ScZrFeRu (F-43m)
functional: r²SCAN
degree of spin polarisation at the Fermi energy: -6 %

KCN (Pmmn), +6.75% shear strain between [001] and [100]
functional: r2SCAN+D3(BJ)
lowest ω_opt(Γ) (< 0 if imaginary): 52.21 cm-1
ε∞ (isotropic average): 2.049
directionally averaged long-wavelength refractive index: 1.431
observed: unstrained KCN (Fm-3m): refractive index = 1.41 (single crystal, at 589 nm, 298 K)